Calculated properties

## NiTiTeO6 (space group P-31c)
r2SCAN+U results
mean combined spin moment of each Ni atom and the polarization it induces: 2 μ_B

## YSc2Se (space group Cmcm)
DFT-r2SCAN results
mean combined spin moment of each Y atom and the polarization it induces: 0.25 μ_B
mean combined spin moment of each Sc atom and the polarization it induces: 0.29 μ_B

## EuRh2Ge2 (space group I4/mmm)
r2SCAN+U results
mean combined spin moment of each Eu atom and the polarization it induces: 7.09 μ_B

## SrEuHf2O6 (space group Cmmm)
r2SCAN+U results
mean combined spin moment of each Eu atom and the polarization it induces: 6.99 μ_B

## Bi2ZnMnO6 (space group P4mm)
r2SCAN+U results
mean combined spin moment of each Mn atom and the polarization it induces: 3 μ_B

## AgFe(SeO3)2 (space group Pna21)
r2SCAN+U results
mean combined spin moment of each Fe atom and the polarization it induces: 5 μ_B

## Sr2AuRhO6 (space group C2/m)
DFT-r2SCAN results
mean combined spin moment of each Rh atom and the polarization it induces: 2 μ_B

## RbSrPdF6 (space group Imma)
DFT-r2SCAN results
mean combined spin moment of each Pd atom and the polarization it induces: 1 μ_B

## messelite (Ca2Fe(PO4)2·2H2O)
r2SCAN+U results
mean combined spin moment of each Fe atom and the polarization it induces: 4 μ_B

## CaVO3 (space group P-1)
r2SCAN+U results
mean combined spin moment of each V atom and the polarization it induces: 1 μ_B

## Sr2RhTeO6 (space group C2/m)
DFT-r2SCAN results
mean combined spin moment of each Rh atom and the polarization it induces: 1 μ_B

## SrZrRuO6 (space group P-31c)
DFT-r2SCAN results
mean combined spin moment of each Ru atom and the polarization it induces: 1.98 μ_B

## BaMn2PN (space group Cmcm)
DFT-r2SCAN results
mean combined spin moment of each Mn atom and the polarization it induces: 4.15 μ_B

## Rb3MgNi2F9 (space group P-3m1)
r2SCAN+U results
mean combined spin moment of each Ni atom and the polarization it induces: 2 μ_B

## EuZn2P2 (space group P-3m1)
r2SCAN+U results
mean combined spin moment of each Eu atom and the polarization it induces: 6.99 μ_B

## Hf3VP4 (space group P3m1)
DFT-r2SCAN results
remark: With all its spins parallel, the crystal lies 107 meV per spin above this order in r2SCAN, which is far more than in the model. So its spins don't follow the model, and none of these values can be relied on
mean combined spin moment of each V atom and the polarization it induces: 1.63 μ_B